Computed values

PET-OMAD-S (machine-learned potential) run on MgScInS₄ [Imma] finished: lowest Γ-point phonon frequency excluding acoustic modes (imaginary reported as negative) = 71.61 cm-1, orientation-averaged phonon thermal conductivity at 300 K = 7.207 W/mK, directionally averaged lattice thermal conductivity at 300 K without isotope scattering = 7.232 W/mK
HSE06 run on VTi₂W₃ [P4/mmm] finished: lowest Γ-point phonon frequency excluding acoustic modes (imaginary reported as negative) = -37.76 cm-1
HISS run on SrCuO₆I [P312], uniaxial strain ε = -0.75% along [11̄00] finished: lowest Γ-point phonon frequency excluding acoustic modes (imaginary reported as negative) = 126.4 cm-1
SevenNet-l3i5 (machine-learned potential) run on Mg₅HgO₆ [C2/m] finished: lowest Γ-point phonon frequency excluding acoustic modes (imaginary reported as negative) = 113.2 cm-1